{"compound": "LiYRhSb", "space_group": "F4̄3m, no. 216", "method": "HSE06", "unit cell volume (16 atoms) [Å³]": 286.5}
{"compound": "Ti3S2Se4", "space_group": "P3m1", "method": "r2SCAN+rVV10", "unit cell volume [Å³]": 190.1, "number of formula units Z": 1}
{"compound": "AsBi₅", "space_group": "Cm, no. 8", "method": "r2SCAN+D3(BJ)", "unit cell volume [Å³]": 412.0, "number of atoms in the cell": 12}
{"compound": "La₂SbSe", "space_group": "C2/m, no. 12", "method": "r2SCAN", "unit cell volume (Z = 2) [Å³]": 256.3}